First-principles data

[r2SCAN with spin–orbit coupling] C₁₂H₆N₂O₄Pb in Pmn2₁, no. 31: valence-band spin splitting = 0.00 meV, spin splitting ΔCB = 0.00 meV
[r2SCAN with spin–orbit coupling] orthorhombic arsenic anhydride, holes (remark: The holes are so heavy that they may hop rather than move in bands, which the calculation assumes): Seebeck coefficient (1e+18 cm⁻³ doping, 600 K) = 800 μV/K, Seebeck coefficient (1e+19 cm⁻³ doping, 600 K) = 602 μV/K, Seebeck coefficient (1e+20 cm⁻³ doping, 600 K) = 403 μV/K, Seebeck coefficient (1e+21 cm⁻³ doping, 600 K) = 203 μV/K
[optB88-vdW] InN₅Sc₂Y₂ in C2/m, no. 12: electron effective mass m* = 0.36 mₑ
[r2SCAN meta-GGA] BaYMg4 in F-43m: reflectance (λ = 450 nm) = 55 %, reflectance (λ = 550 nm) = 40 %, reflectance (λ = 633 nm) = 55 %, reflectance (λ = 650 nm) = 59 %
[r2SCAN meta-GGA] Cr₈Cu₃GaSe₁₆ in R3m, no. 160: Vzz(Ga) = 0.08 ×10²¹ V/m², quadrupole asymmetry parameter for gallium = 0.00, absolute value of the nuclear quadrupole coupling constant of gallium = 0.317 MHz, highest NQR transition frequency for Ga = 0.158 MHz
[r2SCAN meta-GGA] GaInMg in F4̄3m, no. 216: ε2 at 0.5 eV excluding the intraband (Drude) term = 12, ε2 at 0.75 eV excluding the intraband (Drude) term = 5.1, ε2 at 1 eV excluding the intraband (Drude) term = 34, ε2 at 1.25 eV excluding the intraband (Drude) term = 28, ε2 at 1.5 eV excluding the intraband (Drude) term = 27, ε2 at 2 eV excluding the intraband (Drude) term = 32
[r2SCAN with HSE06 band edges] N₃Sc₂Y in P3̄m1, no. 164, yttrium-site vacancy: (3+/3-) transition level above the valence band = 0.20 eV, (3+/3-) transition level below the conduction band = 0.72 eV
[r2SCAN+U] CoF₄Ni in Cmmm, no. 65, for T = 600 K: phonon thermal conductivity along the a axis = 4.9 W/m·K, b-direction phonon thermal conductivity kph = 4.4 W/m·K, lattice thermal conductivity along the c axis = 8.1 W/m·K
[r2SCAN meta-GGA] BaI₂·2H₂O in C2/c, no. 15: average phonon frequency of the Ba atoms = 72 cm⁻¹, average phonon frequency of the O atoms = 365 cm⁻¹, average phonon frequency of the H atoms = 1633 cm⁻¹, average phonon frequency of the I atoms = 63 cm⁻¹
[r2SCAN+D3(BJ)] Hf₄S₉SeSn in P3m1, no. 156, under an applied pressure of 6 GPa: harmonic mean of the directional hole effective masses = 0.329 mₑ
[r2SCAN+rVV10] C11H11BrN2O2S in P-1: hole effective mass along a direction 15° from [11̄0] = 1.5 mₑ, hole effective mass along a direction 9° from [110] = 5.1 mₑ, effective mass of holes at 6° to the ab-plane normal = 11 mₑ
[DFT-LDA] BiCsLiTl in R3m, no. 160: enthalpy of formation = -0.44 eV atom⁻¹
[r2SCAN+U ΔSCF, scaled to measurement] Al₂BaGaLiN₄ in P4₂/m, no. 84: estimated lowest 4f→5d absorption energy of Ce³⁺ = 2.20 eV
[r2SCAN meta-GGA] NiSn₃Y₂ in Cm, no. 8: DOS at the Fermi level (SOC included) = 0.65 per eV per atom
[GGA-PBEsol] Mo₂VZr₂ in R3̄m, no. 166, cell parameters taken from Ti₂VMo₂ (remark: without LO-TO splitting): highest optical phonon frequency at Γ = 286 cm⁻¹
[r2SCAN meta-GGA] Mg2Si in P4/nmm: product of resistivity and electron mean free path along the least favourable axis = 36.1 ×10⁻¹⁶ Ω m²
[r2SCAN meta-GGA] La3Au2Ga9 in Immm: La 5d projected DOS at the Fermi level (states/eV per La atom) = 0.66, La 4f projected DOS at the Fermi level (states/eV per La atom) = 0.095, Au 5d projected DOS at the Fermi level (states/eV per Au atom) = 0.094, Ga 4s projected DOS at the Fermi level (states/eV per Ga atom) = 0.060, Ga 4p projected DOS at the Fermi level (states/eV per Ga atom) = 0.20
[r2SCAN meta-GGA] Cu2MgO4 in I41/amd: enthalpy of formation = -1.25 eV atom⁻¹
[r2SCAN+rVV10] ZnIn2SnAs4 in I-42m: hole effective mass in the ab plane = 0.39 mₑ, effective hole mass along the crystallographic c axis = 0.40 mₑ
[r2SCAN meta-GGA] TiVZn₄ in P4/mmm, no. 123: Vzz(Ti) = 1.55 ×10²¹ V/m², quadrupole asymmetry parameter for titanium = 0.33, absolute value of the nuclear quadrupole coupling constant of titanium = 9.27 MHz, highest NQR transition frequency for Ti = 1.96 MHz, Vzz(V) = -2.34 ×10²¹ V/m², quadrupole asymmetry parameter for vanadium = 0.75
[r2SCAN with the gap of HSE06, with independent particles] NaCa3Gd4Ti3Ta4NbO28 in P1: thin-film extinction coefficient (k) at λ = 193 nm = 1.09, real part of the film's complex refractive index at 193 nm = 2.52
[HSE06 with spin–orbit coupling] AlFO₄Sr₃ in I4/mcm, no. 140, electrons: Seebeck coefficient (1e+18 cm⁻³ doping, 600 K) = -466 μV/K, Seebeck coefficient (1e+19 cm⁻³ doping, 600 K) = -272 μV/K, Seebeck coefficient (1e+20 cm⁻³ doping, 600 K) = -105 μV/K
[HSE06 hybrid DFT] CuHgIS (010) in Pna2₁, no. 33, film thickness 12.5 Å: computed band-gap energy = 2.05 eV
[r2SCAN+rVV10] ordered HgTe₀.₂Se₀.₈ (112̄0) in P3m1, no. 156, Hg₅TeSe₄ termination above Hg₅TeSe₄: outward displacement of the outermost Te atoms relative to the slab centre = 0.48 Å, outward displacement of the outermost Se atoms relative to the slab centre = 0.09 Å